HSE06+SOC gives negative charge carriers (e⁻) in InAlO₃ in R3̄, no. 148 a Seebeck coefficient at 900 K (doping 1e+18 per cm³) of -487 μV/K, a Seebeck coefficient at 900 K (doping 1e+19 per cm³) of -291 μV/K and a Seebeck coefficient at 900 K (doping 1e+20 per cm³) of -120 μV/K.

HSE06+SOC gives negative charge carriers (e⁻) in bulk Janus 3R-molybdenum sulfoselenide a Seebeck coefficient at 900 K (doping 1e+18 per cm³) of -768 μV/K, a Seebeck coefficient at 900 K (doping 1e+19 per cm³) of -574 μV/K, a Seebeck coefficient at 900 K (doping 1e+20 per cm³) of -376 μV/K and a Seebeck coefficient at 900 K (doping 1e+21 per cm³) of -187 μV/K.

HSE06+SOC predicts that holes in C₂₆H₃₂N₄O₈Zn in P1̄, no. 2 (remark: The holes are so heavy that they may hop rather than move in bands, which the calculation assumes) has a Seebeck coefficient at 900 K (doping 1e+18 per cm³) of 700 μV/K, a Seebeck coefficient at 900 K (doping 1e+19 per cm³) of 501 μV/K, a Seebeck coefficient at 900 K (doping 1e+20 per cm³) of 301 μV/K and a Seebeck coefficient at 900 K (doping 1e+21 per cm³) of 76 μV/K.

r2SCAN+SOC gives holes in ordered In₁.₅Ga₀.₅O₃ in R3̄, no. 148 a Seebeck coefficient at 900 K (doping 1e+18 per cm³) of 854 μV/K, a Seebeck coefficient at 900 K (doping 1e+19 per cm³) of 656 μV/K, a Seebeck coefficient at 900 K (doping 1e+20 per cm³) of 457 μV/K and a Seebeck coefficient at 900 K (doping 1e+21 per cm³) of 259 μV/K.

HSE06+SOC predicts that holes in K₂SnAs₂S₆ in P3̄, no. 147 has a Seebeck coefficient at 900 K (doping 1e+18 per cm³) of 793 μV/K, a Seebeck coefficient at 900 K (doping 1e+19 per cm³) of 595 μV/K, a Seebeck coefficient at 900 K (doping 1e+20 per cm³) of 396 μV/K and a Seebeck coefficient at 900 K (doping 1e+21 per cm³) of 197 μV/K.

r2SCAN+SOC gives holes in Mg2Nb2O7 in C2/m a Seebeck coefficient at 900 K (doping 1e+18 per cm³) of 766 μV/K, a Seebeck coefficient at 900 K (doping 1e+19 per cm³) of 568 μV/K, a Seebeck coefficient at 900 K (doping 1e+20 per cm³) of 372 μV/K and a Seebeck coefficient at 900 K (doping 1e+21 per cm³) of 186 μV/K.

HSE06+SOC gives negative charge carriers (e⁻) in Ag₂ZnSiTe₄ in I4̄2m, no. 121 a Seebeck coefficient at 900 K (doping 1e+18 per cm³) of -484 μV/K, a Seebeck coefficient at 900 K (doping 1e+19 per cm³) of -327 μV/K and a Seebeck coefficient at 900 K (doping 1e+20 per cm³) of -172 μV/K.

HSE06+SOC gives negative charge carriers (e⁻) in AgVOF₄ in P2₁/c, no. 14 (remark: The electrons are so heavy that they may hop rather than move in bands, which the calculation assumes) a Seebeck coefficient at 900 K (doping 1e+18 per cm³) of -865 μV/K, a Seebeck coefficient at 900 K (doping 1e+19 per cm³) of -667 μV/K, a Seebeck coefficient at 900 K (doping 1e+20 per cm³) of -468 μV/K and a Seebeck coefficient at 900 K (doping 1e+21 per cm³) of -266 μV/K.

r2SCAN+SOC predicts that electrons in Ag2GeP2 in I-42d (remark: The undoped crystal's own electrons and holes change the coefficient by 10 μV/K or more up to 10¹⁹ per cm³ at 300 K, up to 10¹⁹ at 600 K and up to 10²⁰ at 900 K, and the second set's often at heavier doping and lower temperature too. Those values hang on the overlap, and on giving electrons and holes the same relaxation time. r2SCAN can close a real gap. HSE06 gives these bands a gap of 0.19 eV) has a Seebeck coefficient at 900 K (doping 1e+18 per cm³) of -18 μV/K, a Seebeck coefficient at 900 K (doping 1e+19 per cm³) of -45 μV/K and a Seebeck coefficient at 900 K (doping 1e+20 per cm³) of -99 μV/K.

r2SCAN+SOC predicts that holes in strontium nitride chloride in R3̄m, no. 166 (remark: The holes are so heavy that they may hop rather than move in bands, which the calculation assumes) has a Seebeck coefficient at 900 K (doping 1e+18 per cm³) of 965 μV/K, a Seebeck coefficient at 900 K (doping 1e+19 per cm³) of 766 μV/K, a Seebeck coefficient at 900 K (doping 1e+20 per cm³) of 568 μV/K and a Seebeck coefficient at 900 K (doping 1e+21 per cm³) of 369 μV/K.

HSE06+SOC gives negative charge carriers (e⁻) in titanium(IV) oxysulfate in C2/c, no. 15 a Seebeck coefficient at 900 K (doping 1e+18 per cm³) of -805 μV/K, a Seebeck coefficient at 900 K (doping 1e+19 per cm³) of -607 μV/K, a Seebeck coefficient at 900 K (doping 1e+20 per cm³) of -409 μV/K and a Seebeck coefficient at 900 K (doping 1e+21 per cm³) of -214 μV/K.

r2SCAN+SOC predicts that negative charge carriers (e⁻) in Cs₃VO(CO₃)(O₂)₂ in Cm, no. 8 (remark: The electrons are so heavy that they may hop rather than move in bands, which the calculation assumes) has a Seebeck coefficient at 900 K (doping 1e+18 per cm³) of -763 μV/K, a Seebeck coefficient at 900 K (doping 1e+19 per cm³) of -565 μV/K, a Seebeck coefficient at 900 K (doping 1e+20 per cm³) of -366 μV/K and a Seebeck coefficient at 900 K (doping 1e+21 per cm³) of -160 μV/K.